DFT results

compound & symmetry & method & result \\
\hline
SeO2 & Aea2 & SCAN+rVV10 & unit cell volume (Z = 4) 184.3 Å³ \\
ScTlGeCl₆ & P312, No. 149 & PBEsol & unit-cell volume (Z = 1) 262.9 Å³ \\
Au6In2SnSb & Pmm2 & PBEsol & unit cell volume (Z = 1) 215.0 Å³; volume per atom 21.50 Å³ \\
Sc2SiTe5 & C2/m & r2SCAN+rVV10 & volume of the unit cell 2002 Å³; number of formula units Z 8 \\
InGa₅AlAs₇ & R3m, No. 160 & PET-OMat-S (machine-learned potential) & conventional cell volume (hexagonal axes, 42 atoms) 1033 Å³ \\
CsClF & I4/mmm, No. 139 & BEEF-vdW & unit cell volume (12 atoms) 377.3 Å³ \\
K₂PdNiH₆ & P3̄m1, No. 164 & MACE-MPA-0 (machine-learned potential) & volume of the unit cell 135.0 Å³; number of atoms in the cell 10 \\
Ge₃P₄ & P4̄3m, No. 215 & revTPSS & unit cell volume 142.4 Å³; number of atoms in the cell 7; volume per atom 20.34 Å³ \\
Mg3Y3AuSi2 & P-62m & LDA & cell volume V (Z = 1) 184.2 Å³; volume per atom 20.46 Å³ \\
TaTe4 & P4/mcc & PBE & unit-cell volume (Z = 2) 302.3 Å³ \\
Pb₃SeTe₂ & I4/mmm, No. 139 & WC & conventional cell volume 379.9 Å³; number of atoms in the cell 12 \\
C₈H₁₈N₂O₄ & C2/m, No. 12 & r2SCAN+D3(BJ) & cell volume (64 atoms) 510.5 Å³; volume per atom 7.976 Å³ \\
orthorhombic SrCuO₂ & - & WC & cell volume (16 atoms) 226.4 Å³; volume per atom 14.15 Å³ \\
Mg₂Eu & P6₃/mmc, No. 194 & PBEsol & cell volume 334.9 Å³; number of atoms in the cell 12; volume per atom 27.91 Å³ \\
Y₆SbP₂Se₃ & C2/m, No. 12 & r2SCAN & cell volume V 592.3 Å³; number of formula units Z 2; volume per atom 24.68 Å³ \\
Zr₅Mo & C2/m, No. 12 & r2SCAN+SOC & unit cell volume (Z = 2) 261.9 Å³ \\
cubic tungstic oxide & - & BLYP & unit cell volume 57.83 Å³; number of formula units Z 1; volume per atom 14.46 Å³ \\
beryllium telluride & P3̄m1, No. 164 & MACE-MPA-0+D3(BJ) (machine-learned potential) & unit cell volume 93.89 Å³; number of atoms in the cell 4 \\
Ga₄BAs₅ & I4̄m2, No. 119 & revPBE0 & unit cell volume 422.7 Å³; number of formula units Z 2 \\
TiNi₆As & P4/mmm, No. 123 & MACE-MPA-0 (machine-learned potential) & unit cell volume 93.44 Å³; number of formula units Z 1; volume per atom 11.68 Å³ \\
CrB-type vanadium monoboride & Cmcm, No. 63 & r2SCAN & volume of the conventional unit cell (8 atoms) 71.92 Å³ \\
caesium hexafluorozirconate & P3̄m1, No. 164 & r2SCAN+rVV10 & conventional cell volume 170.1 Å³; number of formula units Z 1; volume per atom 18.90 Å³ \\
Zr₄C₃N & Pm3̄m, No. 221 & SevenNet-0 (machine-learned potential) & cell volume V (Z = 1) 103.7 Å³; volume per atom 12.96 Å³ \\
KLa₂Th₂Ni₄ & Immm, No. 71 & r2SCAN+rVV10 & cell volume V 473.6 Å³; number of formula units Z 2 \\
GaAlBi₂ & P4̄m2, No. 115 & r2SCAN & unit cell volume 129.0 Å³; number of formula units Z 1; volume per atom 32.24 Å³ \\
HfPd & Pmma, No. 51 & r2SCAN & unit cell volume 71.98 Å³; number of atoms in the cell 4; volume per atom 18.00 Å³ \\
BaIr2P2 & I4/mmm & PBEsol & cell volume 194.0 Å³; number of atoms in the cell 10; volume per atom 19.40 Å³ \\
CoPdAs & F4̄3m, No. 216 & PET-OMat-S (machine-learned potential) & unit cell volume (12 atoms) 182.6 Å³ \\
FeBiTe & P2₁/c, No. 14 & LAK & volume of the unit cell (12 atoms) 279.1 Å³ \\
In3AlAs4 & Amm2 & r2SCAN & unit cell volume 431.6 Å³; number of formula units Z 2 \\
TaW₂Mo₅ & I4/mmm, No. 139 & EAM (force field) & unit-cell volume 256.0 Å³; number of atoms in the cell 16; volume per atom 16.00 Å³ \\
TaMo₈ & I4/mmm, No. 139 & EAM (force field) & volume of the conventional unit cell (18 atoms) 284.9 Å³; volume per atom 15.83 Å³ \\